| crystal | space group | theory | remark | result |
|---|---|---|---|---|
| CdPb3Te4 | P4/mmm | DFT-PBEsol | - | volume of the unit cell 255.6 Å³; number of atoms in the cell 8 |
| BeFeF4 | I41/amd | DFT (r2SCAN) | - | volume of the unit cell 247.9 Å³; number of formula units Z 4 |
| In2MgSeS3 | P1 | DFT (r2SCAN) | - | volume of the unit cell 184.6 Å³; number of formula units Z 1 |
| TiSi2-type TiGe2 | - | DFT (LDA) | - | volume of the unit cell (24 atoms) 361.8 Å³; volume per atom 15.08 Å³ |
| CuAs | P-3m1 | DFT-PBEsol | - | volume of the unit cell (Z = 2) 69.19 Å³; volume per atom 17.30 Å³ |
| NiPtCoSi3 | Pmm2 | r²SCAN+rVV10 | - | volume of the unit cell (6 atoms) 80.44 Å³; volume per atom 13.41 Å³ |
| CdPd7 | Fm-3m | PET-MAD-S 1.6 (machine-learned potential) | - | volume of the unit cell (32 atoms) 490.7 Å³ |
| Au2Ta | Cmmm | BEEF-vdW | - | volume of the unit cell (Z = 2) 106.8 Å³ |
| Bi3In8P5 | C2 | PET-OMat-S (machine-learned potential) | - | volume of the unit cell 1052 Å³; number of atoms in the cell 32; volume per atom 32.87 Å³ |
| Pd3Gd | Pm-3m | MACE-MPA-0 (machine-learned potential) | - | volume of the unit cell 72.55 Å³; number of atoms in the cell 4 |
| FrAsN2 | Fd-3m | hybrid DFT (HSE06) | - | volume of the unit cell (Z = 8) 542.4 Å³; volume per atom 16.95 Å³ |
| Cu4RuTa | F-43m | DFT-PBEsol | - | volume of the unit cell 297.4 Å³; number of atoms in the cell 24; volume per atom 12.39 Å³ |
| RuZrB4 | Pbam | DFT (r2SCAN) | - | volume of the unit cell 228.0 Å³; number of atoms in the cell 24; volume per atom 9.500 Å³ |
| LiNbB4 | Immm | DFT-PBE | - | volume of the unit cell 107.5 Å³; number of formula units Z 2; volume per atom 8.960 Å³ |
| Pt2K2RbCsTe4 | C2 | MACE-MPA-0 (machine-learned potential) | - | volume of the unit cell 724.0 Å³; number of formula units Z 2; volume per atom 36.20 Å³ |
| AlFe3Li4O8 | R-3m | r²SCAN+U | - | volume of the unit cell (hexagonal axes, Z = 3) 426.2 Å³ |
| NbTa5C3 | P3m1 | DFT-PBEsol | - | volume of the unit cell (9 atoms) 122.8 Å³ |
| In8AuAg3 | P422 | DFT (r2SCAN) | - | volume of the unit cell 269.1 Å³; number of atoms in the cell 12 |
| Hg2CsS2Cl | Pmmn | r²SCAN+rVV10 | - | volume of the unit cell (12 atoms) 369.7 Å³ |
| Co2FeTi | P4/mmm | DFT (r2SCAN) | - | volume of the unit cell (4 atoms) 49.60 Å³ |
| LuPd2Sn | Fm-3m | DFT (r2SCAN) | - | volume of the unit cell (Z = 4) 297.1 Å³; volume per atom 18.57 Å³ |
| ZnPtBa2 | R3m | r²SCAN+rVV10 | - | volume of the unit cell (hexagonal axes, 12 atoms) 440.2 Å³ |
| BiSn | P6_3/mmc | DFT (r2SCAN) | - | volume of the unit cell (4 atoms) 127.1 Å³; volume per atom 31.77 Å³ |
| Cu2V | Cmcm | DFT (r2SCAN) | - | volume of the unit cell (Z = 4) 145.6 Å³; volume per atom 12.13 Å³ |
| Ti2Na2As2O | I4/mmm | BLYP | - | volume of the unit cell (14 atoms) 264.3 Å³ |
| B2 AlRh | - | r²SCAN-L | - | volume of the unit cell (Z = 1) 26.69 Å³ |
| Ni2Co2Fe3 | R3m | DFT (r2SCAN) | - | volume of the unit cell (hexagonal axes) 235.4 Å³; number of atoms in the cell 21 |
| Mg2Rb2HF5 | P4/mmm | DFT (r2SCAN) | - | volume of the unit cell (10 atoms) 134.5 Å³; volume per atom 13.45 Å³ |
| AlBNP | P-6m2 | PET-OMAD-S+D3(BJ) (machine-learned potential) | doubtful: it relaxed to a cell whose proportions differ from the given one's by over 8% | volume of the unit cell 57.76 Å³; number of formula units Z 1 |
| ZrTeS4 | C2/m | PET-MAD-S 1.6+D3(BJ) (machine-learned potential) | - | volume of the unit cell (12 atoms) 284.6 Å³; volume per atom 23.71 Å³ |
| AlHgN3O6 | R3 | DFT-PBEsol | - | volume of the unit cell (hexagonal axes, Z = 3) 702.2 Å³ |
| wurtzite BN | - | DFT-PBEsol | - | volume of the unit cell 23.52 Å³; number of atoms in the cell 4; volume per atom 5.881 Å³ |